Simulation summary

NiMg$_{2}$O$_{3}$ (P$\bar{3}$m1, #164), neutral magnesium vacancy, 54-atom cell, from the pure elements by BEEF-vdW -> formation enthalpy 5.45 eV
RhPdSrGe$_{2}$ (I$\bar{4}$m2, #119), neutral germanium on the palladium site, 25-atom cell, from the pure elements by GGA-PBEsol -> formation enthalpy 1.33 eV
Al$_{5}$GaSb$_{6}$ (Pmm2, #25), neutral aluminum on the gallium site, 48-atom cell, from the pure elements by HSE (remark: doubtful: it includes the strain energy of another functional's geometry) -> formation enthalpy -0.09 eV
Ba2Pt6SnGe (C2/m), neutral Pt vacancy (site 1 of 2), 30-atom cell, from the pure elements by GGA-PBEsol -> formation enthalpy 0.73 eV
InMn$_{4}$Hf (F$\bar{4}$3m, #216), neutral indium vacancy, 24-atom cell, from the pure elements by GGA-PBEsol -> formation enthalpy 3.06 eV
RhMgF$_{6}$ (R$\bar{3}$, #148), neutral magnesium vacancy, Mg-rich by r²SCAN -> formation enthalpy 9.94 eV
TiBaH$_{4}$ (R$\bar{3}$m, #166), neutral barium vacancy, 42-atom cell, from the pure elements by GGA-PBEsol -> formation enthalpy -1.03 eV
Al$_{12}$FeMn (Amm2, #38), neutral aluminum vacancy (next to 9 Al, 1 Fe and 1 Mn), 28-atom cell, from the pure elements by PET-OMat-S (machine-learned potential) -> formation enthalpy 1.32 eV
Ba2GaAl4Si3 (P-4m2), neutral Ba vacancy, 30-atom cell, from the pure elements by vdW-DF3-opt2 (remark: doubtful: it includes the strain energy of another functional's geometry) -> formation enthalpy 2.50 eV
Al$_{9}$CoMo$_{2}$ (P1, #1), neutral aluminum on the molybdenum site (next to 9 Al and 3 Co), 36-atom cell, from the pure elements by r²SCAN -> formation enthalpy -0.31 eV
ZrMgN$_{2}$ (R$\bar{3}$m, #166), neutral nitrogen vacancy, N-rich by r²SCAN -> formation enthalpy 3.74 eV
SnZnCa (F$\bar{4}$3m, #216), neutral calcium on the tin site, 24-atom cell, from the pure elements by r²SCAN -> formation enthalpy 2.73 eV
VHfGe (P4/nmm, #129), neutral vanadium vacancy, V-rich by r²SCAN -> formation enthalpy 2.34 eV
PdTa$_{2}$Ti$_{5}$ (Fmm2, #42), neutral tantalum vacancy, 32-atom cell, from the pure elements by r²SCAN -> formation enthalpy 1.52 eV
Sn2Ge2Si3 (Cm), neutral Sn vacancy (next to 3 Si and 1 Sn), 42-atom cell, from the pure elements by r²SCAN (remark: doubtful: a label or description may not fit the structure that was computed) -> formation enthalpy 1.10 eV
ordered AgGaSe$_{0.5}$S$_{1.5}$ (C2, #5), neutral gallium vacancy, Ga-rich by r²SCAN -> formation enthalpy 4.53 eV
Al$_{2}$Cu$_{4}$TiSc (P4/mmm, #123), neutral scandium vacancy, 32-atom cell, from the pure elements by r²SCAN+rVV10 -> formation enthalpy 2.87 eV
AlYC (Cmcm, #63), neutral aluminum vacancy, Al-rich by r²SCAN+rVV10 -> formation enthalpy 3.27 eV
NiCs$_{2}$As$_{2}$ (Cmcm, #63), neutral nickel vacancy, Ni-rich by r²SCAN -> formation enthalpy 0.84 eV
Co$_{2}$ErSi$_{2}$ (I4/mmm, #139), neutral silicon vacancy, Si-rich by r²SCAN -> formation enthalpy 3.90 eV
C$_{8}$H$_{12}$O$_{4}$ (P$\bar{1}$, #2), neutral oxygen vacancy, site 2i at 0.49 0.78 0.25, O-rich by r²SCAN+rVV10 -> formation enthalpy 2.08 eV
ordered GaSb$_{0.75}$As$_{0.25}$ (P$\bar{4}$3m, #215), neutral arsenic vacancy, As-rich by r²SCAN+rVV10 (remark: ends as Ga on As's site beside a vacancy of Ga) -> formation enthalpy 2.98 eV
Zn$_{5}$Hg$_{2}$S$_{4}$Se$_{3}$ (Cm, #8), neutral sulfur vacancy (site 2 of 4), 42-atom cell, from the pure elements by r²SCAN -> formation enthalpy 4.07 eV
ZnHf$_{4}$N$_{2}$ (P2$_{1}$/m, #11), neutral native nitrogen interstitial, 28-atom cell, from the pure elements by MS-PBEl (remark: doubtful: it includes the strain energy of another functional's geometry) -> formation enthalpy -1.13 eV